Simulation summary

hexagonal KCuTe in P6$_3$/mmc, No. 194
functional: r2SCAN+rVV10
net magnetic moment: 0.00 μB per atom

ScRu2Ga in Fm-3m
functional: r²SCAN
unscreened plasma energy of free electrons: 5.44 eV
lowest plasmon: 1.98 eV
width of clear window above plasmon: 0.00 eV
plasmonic quality −ε1/ε2 at 633 nm: 0.19
sunlight absorbed by an opaque piece: 38 %
daylight through a 10 nm film: 44 %

tetragonal La$_2$CoAuN in P4/mmm, No. 123
functional: r²SCAN
Neel temperature: 354 K
mean field temperature: 748 K
Curie Weiss temperature: 404 K
magnon bandwidth: 607 meV

orthorhombic SrSnOTe in Pnma, No. 62, 300 K
functional: r2SCAN+rVV10
lattice thermal conductivity: 1.2 W/(m K)
isotopically pure lattice thermal conductivity: 1.3 W/(m K)
lattice thermal conductivity in 100 nm grains: 1.0 W/(m K)
lattice thermal diffusivity: 0.84 mm²/s
isochoric heat capacity: 1.48 MJ/(m³ K)
heat capacity weighted anharmonic linewidth percent of frequency: 2.9

Tl3Cd2F7 in I4/mmm
functional: r2SCAN shifted to the HSE06 gap
refractive index at 589 nm (across c): 1.82
refractive index at 589 nm (along c): 1.84

Be2Cm2GeO7 in P-421m
functional: r²SCAN
mean electron effective mass: 0.46 electron masses

trigonal MgBe$_2$N$_2$ in P-3m1, No. 164
functional: HSE06
computed least direct gap: 6.56 eV

orthorhombic Ba$_2$SrF$_6$ in Immm, No. 71
functional: r²SCAN
static dielectric constant: 7.5

tetragonal Fr$_2$CrF$_5$ in P4/mmm, No. 123
functional: r2SCAN+U
distance to the next valence band of its spin: 0.29 eV

tetragonal barium molybdate in I4$_1$/amd, No. 141
functional: r²SCAN
mean on site force constant (Ba): 101 N/m
mean on site force constant (Mo): 983 N/m
mean on site force constant (O): 244 N/m

SrCrP2O7 in P21/c
functional: r2SCAN+U
hole mass (along b): 35 m_e

tetragonal Hf$_3$SiO$_8$ in I-42m, No. 121
functional: r²SCAN
electron Frohlich coupling: 3.35
electron polaron binding: 244 meV
electron polaron mass: 3.6 m_e
hole Frohlich coupling: 4.21
hole polaron binding: 311 meV
hole polaron mass: 7.4 m_e

Zn2SnO4 in Cmmm, (310) surface, ending in half a plane of O over Zn, half a plane of O and Sn
functional: r²SCAN
filled surface states above valence top: 0.75 eV
tensile surface stress averaged over directions: -0.5 N/m

Ba2SrSn2O7 in I4/mmm, at 15 GPa
functional: MS-PBEl
remark: doubtful
hole mass (harmonic mean over directions): 2.140 m_e

cubic GeV$_4$Se$_4$S$_4$ in F-43m, No. 216
functional: r²SCAN
mean electron effective mass: 1.10 electron masses

orthorhombic ScRuPdAl in Pmmm, No. 47
functional: r²SCAN
electrons per atom (filled shells, Sc 3d): 1.8
band centre from the Fermi level (filled shells, Sc 3d): -2.88 eV
electrons per atom (filled shells, Ru 4d): 7.6
band centre from the Fermi level (filled shells, Ru 4d): -2.27 eV
electrons per atom (filled shells, Pd 4d): 9.3
band centre from the Fermi level (filled shells, Pd 4d): -4.19 eV

tetragonal Ta$_4$Nb$_3$Rh in P4/mmm, No. 123
functional: r²SCAN
states at the Fermi level per eV per atom of its element (Ta 5d): 0.83
states at the Fermi level per eV per atom of its element (Nb 4d): 0.98
states at the Fermi level per eV per atom of its element (Rh 4d): 0.53

triclinic C$_{16}$H$_{24}$CaN$_6$O$_{10}$S$_4$ in P-1, No. 2
functional: r2SCAN+rVV10 shifted to the HSE06 gap
refractive index at long wavelengths: 1.82
electronic permittivity: 3.32
refractive index at 589 nm: 1.91
birefringence at long wavelengths: 0.499
birefringence at 589 nm: 0.649
Abbe number: 11

C22H18F4I2N2S2 in P-1
functional: r2SCAN+rVV10
electrons per atom (filled shells, C 2p): 2.7
band centre from the valence band top (filled shells, C 2p): -5.08 eV
electrons per atom (filled shells, H 1s): 0.6
band centre from the valence band top (filled shells, H 1s): -5.87 eV
electrons per atom (filled shells, N 2p): 3.9
band centre from the valence band top (filled shells, N 2p): -6.53 eV

orthorhombic Ca2ScAlS5 (calcium scandium aluminum sulfide) in Cmc21, no. 36, evaluated at temperature T = 300 K
functional: r²SCAN
lattice thermal conductivity (a): 3.9 W/(m K)
lattice thermal conductivity (b): 1.2 W/(m K)
lattice thermal conductivity (c): 1.2 W/(m K)

TiS$_2$/1L-PtS$_2$
functional: r2SCAN+rVV10
unrelaxed work of separation: 0.276 J/m²
spacing: 3.188 Å
work function of the contact: 5.984 eV
change of vacuum level on adding the sheet: -0.141 eV

PbIn2ThBr8 in P2/m
functional: r2SCAN+rVV10
energy above hull: 83 meV/atom
cohesive energy: 3.47 eV/atom
density: 4.75 g/cm³
formation energy with spin-orbit coupling: -1.228 eV/atom

orthorhombic Na$_2$Li$_3$CoO$_4$ in Pnnm, No. 58
functional: r2SCAN+U
mean electron effective mass: 48.00 electron masses

amorphous TiO2, Al on Ti's site, mean over sites
functional: HSE06
remark: this method failed its lab check; a learned potential made the glass
transition level above valence band (0/-1): 1.00 eV
transition level below conduction band (0/-1): 3.24 eV